Simulation summary

- 1T-ZrS2 [P-3m1]: HSE06 + spin-orbit coupling ratio of a-axis electrical conductivity to relaxation time at 900 K without doping 0.00064 ×10¹⁸ per Ω m s, relaxation-time-normalized electrical conductivity of the undoped crystal parallel to the c axis at 900 K 0.00069 ×10¹⁸ per Ω m s
- tetradymite (Bi2Te2S) [R-3m]: HSE06 + spin-orbit coupling ratio of a-axis electrical conductivity to relaxation time at 300 K without doping 0.044 ×10¹⁸ per Ω m s, ratio of a-axis electrical conductivity to relaxation time at 600 K without doping 0.78 ×10¹⁸ per Ω m s, ratio of a-axis electrical conductivity to relaxation time at 900 K without doping 2.6 ×10¹⁸ per Ω m s, relaxation-time-normalized electrical conductivity of the undoped crystal parallel to the c axis at 300 K 0.0077 ×10¹⁸ per Ω m s, relaxation-time-normalized electrical conductivity of the undoped crystal parallel to the c axis at 600 K 0.13 ×10¹⁸ per Ω m s, relaxation-time-normalized electrical conductivity of the undoped crystal parallel to the c axis at 900 K 0.45 ×10¹⁸ per Ω m s